Computed values

rhombohedral CaRu₂ZrO₆ (R32) by LDA => magnetic moment 0.00 μB/formula unit
cubic TiVF₆ (Fm3̄m) by r2SCAN+U => magnetic moment 3.00 μB/formula unit
tetragonal TiV₄Mn₅ (P4/mmm) by r²SCAN => magnetic moment 1.51 μB/formula unit
monoclinic LiLa₂WO₆ (P2₁/c) by r2SCAN+U => magnetic moment 0.00 μB/formula unit
Cd5Te4S (R3m) by r²SCAN => magnetic moment 0.00 μB/formula unit
rhombohedral Ti₂Bi₂N (R3̄m) by vdW-DF-cx => magnetic moment 0.00 μB/formula unit
tetragonal SrMnPb₂ (P4/nmm) by HSE06 => magnetic moment 0.00 μB/formula unit
tetragonal AgInGeS₄ (I4̄) by r²SCAN => magnetic moment 0.00 μB/formula unit
rhombohedral Ca₂Ni₃F₁₂ (R3̄) by PBE+U (remark: the magnetic order is undecided) => magnetic moment 4.00 μB/formula unit
rhombohedral Rb₂BaCr₂O₈ (R3̄m) by r2SCAN+rVV10 => magnetic moment 0.00 μB/formula unit
CeInOSe2 (P4/nmm) by TM (remark: other calculations of this phase find no net moment) => magnetic moment 0.54 μB/formula unit
PbMg7Zn4O12 (P3m1) by r2SCANh => magnetic moment 0.00 μB/formula unit
Cu2In3 (P-3m1) by r²SCAN => magnetic moment 0.00 μB/formula unit
half-Heusler LiInSn by PBEsol => magnetic moment 0.00 μB/formula unit
hexagonal PaPtIn (P6̄2m) by r²SCAN => magnetic moment 1.0 μB/formula unit
triclinic Na₂₄Er₇SbBr₄₈ (P1̄) by r2SCAN+rVV10 (remark: 4f moments left out) => magnetic moment 0.00 μB/formula unit
tetragonal K₂HgO₂ (I4/mmm) by r²SCAN => magnetic moment 0.00 μB/formula unit
orthorhombic Lu₂BiO₄Cl (Cmcm) by PBE => magnetic moment 0.00 μB/formula unit
tetragonal Co₂Ni (I4/mcm) by PBEsol (remark: another spin order may be lower) => magnetic moment 4.20 μB/formula unit
tetragonal La₃NpO₄Cl₄ (P4mm) by r²SCAN => magnetic moment 4.00 μB/formula unit
LiTaNi2Sb2 (R3m) by PBEsol => magnetic moment 0.00 μB/formula unit
hexagonal Fe₃TlTe₃ (P6₃/m) by r²SCAN => magnetic moment 6.89 μB/formula unit
tetragonal HgCdTe₂ (P4̄m2) by PBEsol => magnetic moment 0.00 μB/formula unit
rhombohedral MgPb₂P₂ (R3̄m) by r²SCAN => magnetic moment 0.00 μB/formula unit